Simulation summary

cobalt rhodium fluoride (CoRhF6) (P-1, no. 2) by r2SCAN+U → bulk modulus divided by modulus of rigidity 1.28, longitudinal speed of sound 4.10 km s⁻¹, S-wave velocity V_S 2.54 km s⁻¹, Debye sound velocity v_D 2.80 km s⁻¹, Debye temperature 362 K, minimal lattice thermal conductivity (k_min) 0.97 W/mK
intermetallic BaCaZnBi2 (Cmc21, no. 36) by r2SCAN+rVV10 → hull distance 0.0 meV atom⁻¹, atomisation energy per atom 3.13 eV/atom, ρ 6.71 g/cc, spin-orbit-corrected formation energy per atom -0.869 eV/atom
strontium nitride (Sr3N2) (C2/m, no. 12) by r2SCAN → calculated minimum direct band gap 1.26 eV
iridium indium silicide (Ir12In2Si7) (P-6, no. 174) by r2SCAN → mean Ir Bader volume 18.7 Å^3, mean In Bader volume 15.6 Å^3, mean Si Bader volume 7.8 Å^3
intermetallic Pd3In8Ga (Pm-3m, no. 221) by r2SCAN → K_0 76 GPa
CuSiAsS (R3m) by HSE06 → calculated minimum direct band gap 1.22 eV, ρ 4.28 g/cc, decomposition energy (negative if stable) -29 meV atom⁻¹
CaLaNi6Pt2B2 (P6/mmm) by r2SCAN → calcium electric field gradient (V_zz) 5.59 ×10²¹ V/m², electric field gradient asymmetry η at the calcium nucleus 0.00, size of the Ca NMR quadrupolar coupling C_Q 5.51 MHz, highest pure quadrupole resonance frequency of calcium 1.18 MHz, lanthanum electric field gradient (V_zz) 26.8 ×10²¹ V/m², electric field gradient asymmetry η at the lanthanum nucleus 0.00
hcp ruthenium by r2SCAN → ρλ along the worst axis 5.09 ×10⁻¹⁶ Ω m²
rhodium silicide (RhSi) (Pnma, no. 62) by r2SCAN → S11 at 0 K 2.87 1/TPa, S33 at 0 K 4.33 1/TPa, S13 at 0 K -0.58 1/TPa
Ga2S2Se2Zn (C2, no. 5), at 600 kelvin by r2SCAN → grain-interior phonon thermal conductivity parallel to a at 100 nm grain size 2.6 W/mK, grain-interior phonon thermal conductivity parallel to b at 100 nm grain size 3.4 W/mK, intragrain lattice thermal conductivity along c for a grain size of 100 nm 2.6 W/mK
intermetallic YPt2Al5 (Immm, no. 71) by r2SCAN → elastic constant C44 51.3 GPa, elastic constant C55 66.0 GPa, elastic constant C66 61.4 GPa
rubidium sodium rhodium hydride (Rb2NaRhH6) (P-3m1, no. 164), at 300 kelvin by r2SCAN → grain-interior phonon thermal conductivity parallel to a at 100 nm grain size 1.9 W/mK, grain-interior phonon thermal conductivity parallel to b at 100 nm grain size 1.9 W/mK, intragrain lattice thermal conductivity along c for a grain size of 100 nm 3.6 W/mK
BaLa2MgO5 (Immm) by r2SCAN → G 56.2 GPa, Young's modulus 145 GPa, transverse contraction ratio 0.29, ρ 6.15 g/cc, bulk modulus under hydrostatic loading 116 GPa, elastic anisotropy index Aᵁ 0.73
lithium iron sulfide (LiFeS2) (R3m, no. 160) by r2SCANh → calculated minimum direct band gap 1.75 eV, ρ 2.64 g/cc, decomposition energy (negative if stable) 118 meV atom⁻¹
silver niobium selenide (AgNbSe2) (P63/mmc, no. 194) by r2SCAN → orbital-resolved DOS at E_F for Ag 4d (eV⁻¹ per Ag atom) 0.011, orbital-resolved DOS at E_F for Nb 4d (eV⁻¹ per Nb atom) 0.40, orbital-resolved DOS at E_F for Se 4p (eV⁻¹ per Se atom) 0.039
RbNaTiO3 (C2/c), at 300 K by r2SCAN → median mean free path of heat carriers 9.0 nm, κ-weighted median phonon speed 2.8 km s⁻¹, τ_median of heat-conducting phonons 4.2 ps